Simulation summary

KCoS2 in R3m / HSE06 hybrid DFT / cell volume V (hexagonal axes) 219.9 Å³ / number of atoms in the cell 12 / volume per atom 18.33 Å³
HfSi2 in P6/mmm / DFT (PBEsol) / cell volume V 47.98 Å³ / number of atoms in the cell 3 / volume per atom 15.99 Å³
Ca2ThS3 in C2/m / r2SCAN meta-GGA / volume of the conventional unit cell (24 atoms) 556.1 Å³ / volume per atom 23.17 Å³
MgMn2B2 in Cmmm / DFT (PBEsol) / volume of the conventional unit cell (Z = 2) 96.80 Å³ / volume per atom 9.680 Å³
HfZrGeSiO8 in I-4 / DFT (PBEsol) / cell volume V 239.5 Å³ / number of formula units Z 2 / volume per atom 9.980 Å³
Sr2ZrRuO6 in I4/m / DFT (PBE) / unit cell volume (20 atoms) 265.0 Å³ / volume per atom 13.25 Å³
Sc2CuSn in F-43m / PET-MAD-S 1.6 (machine-learned potential) / unit cell volume 310.0 Å³ / number of formula units Z 4
Ba2TiSnO6 in Fm-3m / PET-OMAD-S (machine-learned potential) / unit cell volume 531.5 Å³ / number of formula units Z 4
L10 PtZn / r2SCAN+rVV10 / cell volume V 27.96 Å³ / number of formula units Z 1
MoPt2Si3 in Pmc21 / r2SCAN meta-GGA / cell volume V (12 atoms) 176.5 Å³
ZrAu2 in I4/mmm / PBE0 / unit cell volume 112.0 Å³ / number of atoms in the cell 6
TaMo4 in P-1 / DFT (PBEsol) / unit cell volume 78.63 Å³ / number of atoms in the cell 5
CrZr2AsSe4 in P3m1 / r2SCAN+rVV10 / volume of the unit cell (Z = 2) 370.4 Å³
ordered Sn0.2Si0.8C in I-4m2 / GFN1-xTB (tight binding) / volume of the conventional unit cell (20 atoms) 233.2 Å³
Mg2Zn2S3O in Cm / DFT (PBEsol) / unit cell volume (16 atoms) 289.9 Å³
LiCuH2 in I-42d / MACE-MPA-0 (machine-learned potential) / conventional cell volume (16 atoms) 139.6 Å³ / volume per atom 8.724 Å³